r2SCAN+rVV10 predicts that the (101) surface of AgCu<sub>2</sub>TaSe<sub>4</sub> (P-42m) (terminated by a half layer of AgCuSe<sub>2</sub> over Se) has a calculated surface bandgap E<sub>g</sub> of 1.68 eV. r²SCAN predicts that SrZnAs2 (I4/mmm) has a Zn quadrupolar coupling constant C<sub>Q</sub> (absolute value) of 2.89 MHz and a highest-frequency Zn NQR line of 0.866 MHz. r2SCAN+rVV10 predicts that orthorhombic Zn<sub>2</sub>SnO<sub>4</sub>(010) [spinel (110)] with a monoclinic As<sub>2</sub>Se<sub>3</sub>(010) overlayer has a W<sub>sep</sub> of 0.68 J/m^2, a shortest interfacial contact distance of 1.83 Å and an interface dipole potential step ΔV of 0.21 eV. r²SCAN predicts that CaBiO<sub>3</sub> (R3) (at 600 K) has a lattice contribution to the thermal conductivity along a within one grain of size 100 nm of 1.8 W/m·K, an intragranular κ<sub>lat</sub> along the b axis (grain size 100 nm) of 1.8 W/m·K and a c-axis lattice thermal conductivity of a single 100 nm grain of 1.4 W/m·K. HSE gives hafnium-site strontium complexed with hafnium-site calcium in baddeleyite-type HfO<sub>2</sub> (remark: the host may rearrange around Ca_Hf–Sr_Hf(0); another spin is within 0.1 eV) a defect magnetic moment μ in the q = 0 state of 2 μ_B. GGA-PBEsol predicts that antifluorite K2Se (Fm-3m) has a K<sub>0</sub> of 17 GPa. r2SCAN+rVV10 gives non-crystalline IZO (In:Zn = 93:7) (remark: a learned potential made the glass) a harmonic specific heat at 500 K of 0.417 kJ/(kg K) and a harmonic specific heat at 600 K of 0.428 kJ/(kg K). r²SCAN gives Sc<sub>4</sub>MgIr<sub>5</sub> (P4/mmm) a spectral reflectance R(λ) at 450 nm of 36 %, a spectral reflectance R(λ) at 550 nm of 55 %, a spectral reflectance R(λ) at 633 nm of 65 % and a spectral reflectance R(λ) at 650 nm of 66 %. r²SCAN gives BaCu<sub>6</sub>Al<sub>12</sub> (R-3m) a Cu quadrupolar coupling constant C<sub>Q</sub> (absolute value) of 5.95 MHz and a highest-frequency Cu NQR line of 2.99 MHz. r²SCAN gives HfPtCu<sub>4</sub> (F-43m) a Hf 5d partial density of states at the Fermi level per eV per Hf atom of 0.43, a Pt 5d partial density of states at the Fermi level per eV per Pt atom of 0.11 and a Cu 3d partial density of states at the Fermi level per eV per Cu atom of 0.12. r²SCAN gives ZrRhP (Pnma) a 400–700 nm absorption cross section per volume of a sphere in water in the small-particle limit of 11 μm²/μm³ and a 700–1350 nm absorption cross section per volume of a sphere in water in the small-particle limit of 2.7 μm²/μm³. r2SCAN+rVV10 predicts that Ru(0001) on C-ended MoC(0001) (tungsten carbide structure) has a W<sub>sep</sub> of 6.78 J/m^2, a work of adhesion (limited to the metal's work of cohesion) of 6.48 J/m^2, a contact angle of 0 deg and an interlayer distance at the interface of 1.37 Å. HSE06+SOC gives p-type carriers in orthorhombic perovskite BiInO<sub>3</sub> (Pna2<sub>1</sub>) a peak thermoelectric power factor per relaxation time at 300 K of 25 ×10¹⁰ W/(m K² s), a peak thermoelectric power factor per relaxation time at 600 K of 32 ×10¹⁰ W/(m K² s) and a peak thermoelectric power factor per relaxation time at 900 K of 31 ×10¹⁰ W/(m K² s). r²SCAN gives Fe<sub>2</sub>Pd<sub>5</sub>Pt<sub>2</sub> (C2/m) a calculated density of 13.10 g/cm^3, a cohesive energy (E<sub>coh</sub>) of 4.73 eV per atom and a N(E<sub>F</sub>) of 0.65 per eV per atom. r²SCAN gives Cu<sub>2</sub>O<sub>3</sub> (Fdd2) a formation energy per atom of -0.55 eV per atom. r2SCAN+SOC gives electrons in MgS2O6F2 (P-3) a Seebeck coefficient at 600 K and a carrier concentration of 1e+18 cm⁻³ of -518 μV K⁻¹, a Seebeck coefficient at 600 K and a carrier concentration of 1e+19 cm⁻³ of -322 μV K⁻¹ and a Seebeck coefficient at 600 K and a carrier concentration of 1e+20 cm⁻³ of -142 μV K⁻¹.